Calculated properties

formula  symmetry  theory  result
Fr$_{2}$SnO$_{3}$  Cmcm  DFT (r2SCAN)  electron DOS effective mass 0.30 m₀; 300 K effective density of conduction-band states N$_{C}$ 4.1e+18 per cm³; spacing of the two lowest CBs 1.96 eV; m$_{h}$ 6.5 m₀; valence band DOS mass 7.6 m₀; effective valence band density of states (300 K) 5.2e+20 per cm³
LiAt  P63mc  r2SCAN+rVV10  electron DOS effective mass 0.26 m₀; 300 K effective density of conduction-band states N$_{C}$ 3.3e+18 per cm³; spacing of the two lowest CBs 1.45 eV; m$_{h}$ 1.8 m₀; valence band DOS mass 3.0 m₀; effective valence band density of states (300 K) 1.3e+20 per cm³
Ca$_{2}$Cu(Te$_{2}$O$_{4}$F$_{2}$)(TeO$_{3}$)$_{2}$  P$\bar{1}$  DFT (r2SCAN)  electron DOS effective mass 13 m₀; 300 K effective density of conduction-band states N$_{C}$ 1.2e+21 per cm³; energy separation to the next conduction band of the same spin 1.49 eV; m$_{h}$ 35 m₀; valence band DOS mass 12 m₀; effective valence band density of states (300 K) 1e+21 per cm³
W$_{2}$MoSe$_{2}$S$_{4}$  P3m1  r2SCAN+rVV10  electron DOS effective mass 1.5 m₀; 300 K effective density of conduction-band states N$_{C}$ 4.6e+19 per cm³; spacing of the two lowest CBs 0.34 eV; m$_{h}$ 0.87 m₀; valence band DOS mass 1.7 m₀; effective valence band density of states (300 K) 5.5e+19 per cm³
C$_{16}$H$_{11}$ClN$_{2}$OS$_{2}$  P$\bar{1}$  r2SCAN+rVV10  electron DOS effective mass 5.9 m₀; 300 K effective density of conduction-band states N$_{C}$ 3.6e+20 per cm³; spacing of the two lowest CBs 0.11 eV; m$_{h}$ 20 m₀; valence band DOS mass 12 m₀; effective valence band density of states (300 K) 1.1e+21 per cm³
Hg$_{2}$CdO$_{2}$(SeO$_{4}$)  P$\bar{1}$  DFT (r2SCAN)  electron DOS effective mass 0.43 m₀; 300 K effective density of conduction-band states N$_{C}$ 7e+18 per cm³; spacing of the two lowest CBs 2.21 eV; m$_{h}$ 2.4 m₀; valence band DOS mass 2.9 m₀; effective valence band density of states (300 K) 1.2e+20 per cm³
Cs$_{2}$In$_{2}$Bi$_{2}$O  C2/m  r2SCAN+rVV10  electron DOS effective mass 0.61 m₀; 300 K effective density of conduction-band states N$_{C}$ 1.2e+19 per cm³; spacing of the two lowest CBs 0.67 eV; m$_{h}$ 0.92 m₀; valence band DOS mass 1.3 m₀; effective valence band density of states (300 K) 3.7e+19 per cm³
gadolinium borate (GdBO$_{3}$)  C2/c  DFT (r2SCAN)  electron DOS effective mass 36 m₀; 300 K effective density of conduction-band states N$_{C}$ 5.4e+21 per cm³; energy separation to the next conduction band of the same spin 0.00 eV; m$_{h}$ 7.9 m₀; valence band DOS mass 11 m₀; effective valence band density of states (300 K) 9.1e+20 per cm³
PrCuSe$_{2}$  P2$_{1}$/c  DFT (r2SCAN)  electron DOS effective mass 0.40 m₀; 300 K effective density of conduction-band states N$_{C}$ 6.4e+18 per cm³; spacing of the two lowest CBs 0.91 eV; m$_{h}$ 0.58 m₀; valence band DOS mass 0.78 m₀; effective valence band density of states (300 K) 1.7e+19 per cm³
KGd$_{2}$NbO$_{6}$  C2/m  DFT (r2SCAN)  electron DOS effective mass 6.7 m₀; 300 K effective density of conduction-band states N$_{C}$ 4.4e+20 per cm³; energy separation to the next conduction band of the same spin 0.03 eV; m$_{h}$ 2.8 m₀; valence band DOS mass 3.9 m₀; effective valence band density of states (300 K) 1.9e+20 per cm³
Cs$_{2}$Na$_{12}$S$_{7}$  P$\bar{3}$  DFT (r2SCAN)  electron DOS effective mass 0.30 m₀; 300 K effective density of conduction-band states N$_{C}$ 4.1e+18 per cm³; spacing of the two lowest CBs 1.33 eV; m$_{h}$ 1.8 m₀; valence band DOS mass 5.4 m₀; effective valence band density of states (300 K) 3.1e+20 per cm³
Pb$_{2}$CdTeO$_{6}$  C2/c  DFT (r2SCAN)  electron DOS effective mass 0.94 m₀; 300 K effective density of conduction-band states N$_{C}$ 2.3e+19 per cm³; spacing of the two lowest CBs 0.67 eV; m$_{h}$ 2.6 m₀; valence band DOS mass 8.3 m₀; effective valence band density of states (300 K) 6e+20 per cm³
BaSrAl$_{4}$O$_{8}$  P$\bar{3}$1m  DFT (r2SCAN)  electron DOS effective mass 0.42 m₀; 300 K effective density of conduction-band states N$_{C}$ 6.7e+18 per cm³; spacing of the two lowest CBs 1.88 eV; m$_{h}$ 5.1 m₀; valence band DOS mass 8.1 m₀; effective valence band density of states (300 K) 5.8e+20 per cm³
BaZnCl4  Pnna  r2SCAN+rVV10  electron DOS effective mass 0.50 m₀; 300 K effective density of conduction-band states N$_{C}$ 8.7e+18 per cm³; spacing of the two lowest CBs 0.44 eV; m$_{h}$ 3.0 m₀; valence band DOS mass 2.9 m₀; effective valence band density of states (300 K) 1.3e+20 per cm³
C15H14Cl2FNO3  P-1  r2SCAN+rVV10  electron DOS effective mass 10 m₀; 300 K effective density of conduction-band states N$_{C}$ 8e+20 per cm³; spacing of the two lowest CBs 0.00 eV; m$_{h}$ 14 m₀; valence band DOS mass 8.7 m₀; effective valence band density of states (300 K) 6.5e+20 per cm³
Ca$_{2}$SnMoO$_{6}$  P2$_{1}$/c  DFT (r2SCAN)  electron DOS effective mass 3.9 m₀; 300 K effective density of conduction-band states N$_{C}$ 1.9e+20 per cm³; energy separation to the next conduction band of the same spin 0.00 eV; opposite-spin CB edge relative to the overall CB minimum 0.72 eV; m$_{h}$ 6.1 m₀; valence band DOS mass 6.9 m₀
PbCu$_{2}$MnCl$_{6}$  R$\bar{3}$  r2SCAN+U  electron DOS effective mass 0.81 m₀; 300 K effective density of conduction-band states N$_{C}$ 1.8e+19 per cm³; energy separation to the next conduction band of the same spin 0.23 eV; m$_{h}$ 9.5 m₀; valence band DOS mass 10 m₀; effective valence band density of states (300 K) 8e+20 per cm³
ordered Sn$_{0.75}$Ge$_{0.25}$O$_{2}$  Immm  DFT (r2SCAN)  electron DOS effective mass 0.22 m₀; 300 K effective density of conduction-band states N$_{C}$ 2.7e+18 per cm³; spacing of the two lowest CBs 3.43 eV; m$_{h}$ 1.6 m₀; valence band DOS mass 1.5 m₀; effective valence band density of states (300 K) 4.6e+19 per cm³
LaCdB5O10  P21/c  DFT (r2SCAN)  electron DOS effective mass 3.0 m₀; 300 K effective density of conduction-band states N$_{C}$ 1.3e+20 per cm³; spacing of the two lowest CBs 0.00 eV; m$_{h}$ 11 m₀; valence band DOS mass 9.5 m₀; effective valence band density of states (300 K) 7.4e+20 per cm³
KNaAl$_{2}$O(AsO$_{4}$)$_{2}$  Pnma  DFT (r2SCAN)  electron DOS effective mass 0.49 m₀; 300 K effective density of conduction-band states N$_{C}$ 8.6e+18 per cm³; spacing of the two lowest CBs 0.32 eV; m$_{h}$ 3.8 m₀; valence band DOS mass 4.6 m₀; effective valence band density of states (300 K) 2.5e+20 per cm³
Li$_{5}$Mn$_{2}$Fe$_{3}$O$_{10}$  P$\bar{1}$  r2SCAN+U  electron DOS effective mass 13 m₀; 300 K effective density of conduction-band states N$_{C}$ 1.2e+21 per cm³; energy separation to the next conduction band of the same spin 0.00 eV; m$_{h}$ 2.2 m₀; valence band DOS mass 6.2 m₀; effective valence band density of states (300 K) 3.9e+20 per cm³
Ge(N$_{2}$H$_{6}$)F$_{6}$·H$_{2}$O  Pnma  r2SCAN+rVV10  electron DOS effective mass 0.78 m₀; 300 K effective density of conduction-band states N$_{C}$ 1.7e+19 per cm³; spacing of the two lowest CBs 1.09 eV; m$_{h}$ 5.5 m₀; valence band DOS mass 10 m₀; effective valence band density of states (300 K) 8.1e+20 per cm³
K3IrO3  P63/mmc  DFT (r2SCAN)  electron DOS effective mass 9.3 m₀; 300 K effective density of conduction-band states N$_{C}$ 7.1e+20 per cm³; spacing of the two lowest CBs 0.22 eV; m$_{h}$ 7.9 m₀; valence band DOS mass 10 m₀; effective valence band density of states (300 K) 8.5e+20 per cm³
yttrium orthoferrite (YFeO$_{3}$)  C2/m  r2SCAN+U  electron DOS effective mass 14 m₀; 300 K effective density of conduction-band states N$_{C}$ 1.4e+21 per cm³; energy separation to the next conduction band of the same spin 0.27 eV; m$_{h}$ 8.1 m₀; valence band DOS mass 13 m₀; effective valence band density of states (300 K) 1.2e+21 per cm³